DFT results

Crystal	Symmetry	Theory	Electronic specific-heat coefficient γ [mJ/(mol K²)]
tetragonal SrZrPd2	P4/mmm	PBEsol+DMFT	5.596